Within EAM (force field), a (1 0 0)-oriented FeCoNi3 surface (#107) (7.4 Å thick film) is found to have a surface formation energy of 2.03 J m-2.
The (110) surface of Ca3Zn2Ga (P4/mmm) (10.2 Å film) was studied in PET-OMat-S (machine-learned potential), where its surface formation energy equals 0.55 J m-2.
Within r2SCAN+rVV10, the (11-1) surface of TlBi15O8F32 (P1) is found to have a surface formation energy of 0.52 J m-2.
Within r²SCAN, a (10-10)-oriented Ti5Si3C surface (#193) (Si termination above Ti) is found to have a surface formation energy of 2.14 J m-2.
The (010) surface of Al3BN4 (Cm) (ending in Al3BN4 over Al3BN4) was studied in r²SCAN, where its surface formation energy equals 1.87 J m-2.
Within r²SCAN, the (10-10) surface of Y10Ge3Bi3 (P-62m) is found to have a surface formation energy of 0.98 J m-2.
Within r²SCAN, a (2 1 1)-oriented β-iron disilicide surface (without spin polarization) is found to have a surface formation energy of 2.19 J m-2.
Within r²SCAN, a (0 1 0)-oriented Zn3BeO4 surface (#31) (O termination above Zn) is found to have a surface formation energy of 1.15 J m-2.
a (1 0 2)-oriented YFeC2 surface (#38) was studied in r²SCAN, where its surface formation energy equals 1.69 J m-2.
a (10-10)-oriented K2PtC2 surface (#164) was studied in r²SCAN, where its surface formation energy equals 0.28 J m-2.
a (1 0 1)-oriented La2GaN3 surface (#15) was studied in r²SCAN, where its surface formation energy equals 1.07 J m-2.
a (0 0 1)-oriented FeAlGe surface (#129) (16.4 Å thick film) was studied in HSE06 (remark: doubtful: it includes the strain energy of another functional's geometry), where its surface formation energy equals 1.48 J m-2.
Within r²SCAN, a (0 1 0)-oriented LaMg3Zn2 surface (#12) (LaMg3Zn2 termination above LaMg3Zn2) is found to have a surface formation energy of 0.98 J m-2.
a (0 1 1)-oriented α-PbO2-type zinc difluoride surface (F termination above Zn) was studied in r²SCAN, where its surface formation energy equals 0.76 J m-2.
Within r²SCAN, a (1 1 0)-oriented CuGaGeSiAs2P2 surface (#1) (remark: may be polar) is found to have a surface formation energy of 0.99 J m-2.
Within PBEsol, the (001) surface of NaCrF6 (Fm-3m) (12.2 Å film) is found to have a surface formation energy of 0.08 J m-2.